DFT results

[r²SCAN] Sc3SeS2 [#71]: elastic stiffness constant C11 = 165 GPa, elastic stiffness constant C12 = 33.1 GPa, elastic stiffness constant C13 = 95.6 GPa, elastic stiffness constant C22 = 237 GPa, elastic stiffness constant C23 = 32.6 GPa, elastic stiffness constant C33 = 168 GPa